## VLaBaKO5 (P4/n, #85)
r²SCAN results
cell volume V (18 atoms): 280.8 Å³
volume per atom: 15.60 Å³

## Al3YO6 (C2/m, #12)
r²SCAN results
cell volume V (Z = 2): 218.8 Å³
volume per atom: 10.94 Å³